TaS2(0001) on a NbP(001) substrate, lattice match 3 was studied in r²SCAN+rVV10, where its shortest film–substrate distance equals 2.43 angstrom.

Pa-3 CuS2(100) on P-3m1 SrMg2Bi2(0001) was studied in r²SCAN+rVV10, where its shortest film–substrate distance equals 2.49 angstrom.

Within r²SCAN+rVV10, Ag(100) on an InSe(0001) [P-6m2] substrate is found to have a shortest film–substrate distance of 2.80 angstrom and an interfacial dipole energy of 0.00822 eV.

Within r²SCAN+rVV10, ScRh3(100) on a SrS2(001) substrate is found to have a shortest film–substrate distance of 2.16 angstrom and an interfacial dipole energy of -0.20 eV.

Within r²SCAN+rVV10, LaRu2(111) on an AlPO4(0001) substrate is found to have a shortest film–substrate distance of 2.33 angstrom and an interfacial dipole energy of -1.45 eV.

Pm-3m VRh3(100) on P42/nmc ZrO2(001) was studied in r²SCAN+rVV10, where its shortest film–substrate distance equals 1.84 angstrom and its interfacial dipole energy equals 0.23 eV.

MoSi2(001) on a ZrOS(110) substrate was studied in r²SCAN+rVV10, where its shortest film–substrate distance equals 1.75 angstrom and its interfacial dipole energy equals 0.29 eV.

InGaAs2(100) [zincblende (110)] on a Cu2O(110) substrate was studied in r²SCAN+rVV10, where its shortest film–substrate distance equals 2.27 angstrom.

Within r²SCAN+rVV10, Fd-3m TiW(111) [bcc (111)] on P63/mmc C(0001) is found to have a shortest film–substrate distance of 2.19 angstrom.

Im-3m Nb(110) on Pnma SnS(100) was studied in r²SCAN+rVV10, where its shortest film–substrate distance equals 2.40 angstrom and its interfacial dipole energy equals 0.466 eV.

ZrNi3(10-11) on a BAs(110) substrate was studied in r²SCAN+rVV10, where its shortest film–substrate distance equals 1.89 angstrom and its interfacial dipole energy equals -0.29 eV.

TiAl(101) on a SrCaSi(001) substrate was studied in r²SCAN+rVV10, where its shortest film–substrate distance equals 2.67 angstrom and its interfacial dipole energy equals 1.94 eV.

Within r²SCAN+rVV10, Co2Si(001) on an As2Se3(010) substrate is found to have a shortest film–substrate distance of 2.16 angstrom and an interfacial dipole energy of -0.18 eV.

LaS(100) on a NbP(001) substrate was studied in r²SCAN+rVV10, where its shortest film–substrate distance equals 2.49 angstrom.

Fm-3m Rh(111) on Fm-3m Rb2TeCl6(111) was studied in r²SCAN+rVV10, where its shortest film–substrate distance equals 2.37 angstrom and its interfacial dipole energy equals -0.0667 eV.

Within r²SCAN+rVV10, TiRu(100) on an YScO3(100) substrate is found to have a shortest film–substrate distance of 1.90 angstrom and an interfacial dipole energy of 1.56 eV.

Within r²SCAN+rVV10, Ta4N5(001) on a PbSe(100) substrate is found to have a shortest film–substrate distance of 2.78 angstrom.

Ag2SO4(001) on a Si(111) substrate was studied in r²SCAN+rVV10, where its shortest film–substrate distance equals 1.74 angstrom.

ScGe(001) on a CaSnF6(01-12) substrate was studied in r²SCAN+rVV10, where its shortest film–substrate distance equals 1.98 angstrom and its interfacial dipole energy equals -0.53 eV.

Al(111) on a ZnAs(001) substrate was studied in r²SCAN+rVV10, where its shortest film–substrate distance equals 2.51 angstrom and its interfacial dipole energy equals -0.334 eV.

R-3m TlBiS2(01-12) on Fd-3m Ge(100) was studied in r²SCAN+rVV10, where its shortest film–substrate distance equals 2.33 angstrom.

Within r²SCAN+rVV10, 6H SiC(0001)B on a BaI2(001) substrate is found to have a shortest film–substrate distance of 2.19 angstrom.

MnPt(001) on a CaSe(100) substrate was studied in r²SCAN+rVV10, where its shortest film–substrate distance equals 2.83 angstrom and its interfacial dipole energy equals 1.75 eV.

P63/mmc BaAgSb(10-12) on Cm B4C(010) was studied in r²SCAN+rVV10, where its shortest film–substrate distance equals 2.19 angstrom.

Within r²SCAN+rVV10, ZnSnAs2(100) on an AlGaAs2(001) [zincblende (100)] substrate, lattice match 4 is found to have a shortest cross-interface distance d_min of 2.40 angstrom.

P-3m1 Ta2C(0001) on I41/amd HfSiO4(101) was studied in r²SCAN+rVV10, where its shortest film–substrate distance equals 2.21 angstrom and its interfacial dipole energy equals 2.07 eV.

HfIr3(110) on a ScAl3N4(010) [wurtzite (11-20)] substrate was studied in r²SCAN+rVV10, where its shortest film–substrate distance equals 1.95 angstrom and its interfacial dipole energy equals 1.26 eV.

P63/mmc Co(10-11) on P3121 BeF2(10-10) was studied in r²SCAN+rVV10, where its shortest film–substrate distance equals 1.99 angstrom and its interfacial dipole energy equals -0.706 eV.

FeNi(101) on an Al5C3N(0001) substrate was studied in r²SCAN+rVV10, where its shortest film–substrate distance equals 2.20 angstrom and its interfacial dipole energy equals 1.69 eV.

WN(10-10) on a MgO(100) substrate was studied in r²SCAN+rVV10, where its shortest film–substrate distance equals 2.08 angstrom and its interfacial dipole energy equals 2.25 eV.

CdSnAs2(100) on an InGaAs2(001) [zincblende (100)] substrate, lattice match 4 was studied in r²SCAN+rVV10, where its shortest cross-interface distance d_min equals 2.42 angstrom.

Pnma Co2Si(100) on P-1 Mg2V2O7(001) was studied in r²SCAN+rVV10, where its shortest film–substrate distance equals 1.83 angstrom and its interfacial dipole energy equals -0.471 eV.